Calculated properties

At the r2SCAN level, Pd₈Cu₂Au₃ (P2/m) shows an electric field gradient Vzz at Cu of 0.53 ×10²¹ V/m², a Cu quadrupolar asymmetry parameter ηQ of 0.17, a Cu NQCC (absolute value) of 2.82 MHz and a highest zero-field quadrupole resonance frequency of the Cu nuclei of 1.42 MHz.
At the GW (G0W0@r²SCAN) level, Sr₂Ru₃O₈ (C2/m) shows a quasiparticle weight at the valence band maximum of 0.67 and a renormalisation factor Z at the conduction-band minimum of 0.67.
At the r2SCAN level, K₂BaPb₃O₈ (R3m) shows a 3p-projected electron count per K site in the occupied bands of 6.0, a normalized first moment of the occupied K 3p projected density of states about the VBM of -11.36 eV, a 5p-projected electron count per Ba site in the occupied bands of 5.8, a normalized first moment of the occupied Ba 5p projected density of states about the VBM of -10.69 eV, a 6s-projected electron count per Pb site in the occupied bands of 1.0 and a normalized first moment of the occupied Pb 6s projected density of states about the VBM of -6.44 eV.
According to r2SCAN, the (01-12) facet of shandite-type Ni₃Sn₂S₂ (R-3m) (S termination above 2 Ni) has an E_vac − EF of 5.35 eV.
At the r²SCAN+rVV10 shifted to the HSE06 gap level, CsHgBr₂ (I-42m) shows a theoretical absorption onset relative to the band gap of 0.02 eV, a direct absorption onset at α = 10 μm⁻¹ of 2.52 eV, an absorption coefficient at 589 nm from direct transitions of 5.6 per μm and a photovoltaic efficiency limit of a 0.5 μm film from direct optical transitions of 31.7 %.
According to r2SCAN, AgIr₂F₁₁ (I4/mcm) has an electron DOS effective mass of 6.6 m_e, an effective conduction band density of states (300 K) of 4.2e+20 cm^-3, a gap to the next-higher conduction band in the same spin channel of 0.00 eV, a hole effective mass mp* of 35 m_e, a m*_DOS,h of 23 m_e and a 300 K effective density of valence-band states NV of 2.7e+21 cm^-3.
At the r²SCAN+rVV10 level, amorphous Ge₄₆Se₅₄ (remark: a learned potential made the glass) shows an electronic dielectric constant of 10.2 and a static dielectric constant ε0 of 20.1.
At the HSE06 level, calcium fluorovanadate (P-1) shows a theoretical electronic band gap of 5.54 eV.
At the r²SCAN+rVV10 level, La₄SiSeS₂ (P2/m) shows a worst-axis resistivity scaling figure of merit ρ0 × λ of 23.9 ×10⁻¹⁶ Ω m².
According to r2SCAN, Fe₃Zn (Pm-3m) has a ρ of 8.00 g cm⁻³, a decomposition energy ΔEd (compound minus competing phases) of 26 meV atom⁻¹, a cohesion energy of 3.85 eV atom⁻¹ and a density of states at the Fermi energy of 0.68 per eV per atom.
At the r2SCAN level, Rb₂ZnCdOSe₂ (Cm) shows a total (electronic + ionic) dielectric constant of 10.5.
At the r²SCAN+rVV10 level, amorphous 64.1SnO₂-25.4ZnO-10.5In₂O₃ (mol%) (remark: a learned potential made the glass; this method failed its lab check; its conductivities tend to be low) shows a thermal conductivity at 300 K from Allen-Feldman theory of 0.789 W m⁻¹ K⁻¹ and a heat diffusivity at 300 K of 0.316 mm²/s.
At the r2SCAN level, Ti₂MoIn (Fm-3m) shows a bulk modulus of 151 GPa.
According to r2SCAN, BaCaGa₄O₈ (P-31m) has a Ca NQCC (absolute value) of 2.22 MHz, a highest zero-field quadrupole resonance frequency of the Ca nuclei of 0.475 MHz, an electric field gradient Vzz at Ga of 1.58 ×10²¹ V/m², a Ga quadrupolar asymmetry parameter ηQ of 0.00, a Ga NQCC (absolute value) of 6.53 MHz and a highest zero-field quadrupole resonance frequency of the Ga nuclei of 3.26 MHz.
According to LDA, fcc cobalt (-3% strain along [001], no Poisson relaxation) (remark: doubtful) has an elastic strain energy of 11.33 meV atom⁻¹.
According to rMS-RPBEl, magnesium boron nitride (P4/mmm) has a me* of 0.26 m_e.
At the r2SCAN level, Ca₂RhPd₃Ga₄ (P-4m2) (remark: metallic, and in good metals electrons carry most of the heat) shows a ratio of bulk modulus to shear modulus of 3.85, a longitudinal wave velocity of 4.42 km s⁻¹, a speed of sound (transverse waves) of 1.94 km s⁻¹, an average elastic wave velocity vm of 2.19 km s⁻¹, a Debye temperature TD of 246 K and a minimum lattice thermal conductivity of 0.66 W m⁻¹ K⁻¹.
According to r²SCAN shifted to the HSE06 gap, K2CuFe(CN)6 (C2/m) has a refractive index in the long-wavelength limit of 1.76, an optical permittivity ε_opt of 3.11, an optical constant n at 589 nm of 1.81, a double refraction at long wavelengths of 0.104, a Δn(589 nm) of 0.139 and an Abbe number Vd of 18.
At the r2SCAN level, BaPt₂Si (Pnma) shows a Fermi-level DOS projected onto Ba 5d orbitals (per eV per Ba atom) of 0.26, a Fermi-level DOS projected onto Pt 5d orbitals (per eV per Pt atom) of 0.15 and a Fermi-level DOS projected onto Si 3p orbitals (per eV per Si atom) of 0.30.
At the r2SCAN level, WBe₈Sn₃Si₄As₁₆ (I-4) shows a formation energy of -0.18 eV atom⁻¹.
According to r²SCAN+rVV10, Ra2Cu2PuSe5 (C2/m) has a b-axis hole mass mh,b of 1.4 m_e, an effective mass of holes at 12° to the c-axis of 1.4 m_e and a mh at 12° to the (100) plane normal of 6.1 m_e.
According to r²SCAN+rVV10, K3Tm2SbTe6 (C2/m) has a ΔE(VB1–VB2) of 0.14 eV.
According to r²SCAN+U, Sr₂AlUO₆ (Fm-3m) has a volume of 13.2 Å³/atom.
At the r2SCAN level, LiAgTe (F-43m) shows a formation energy of -0.60 eV atom⁻¹.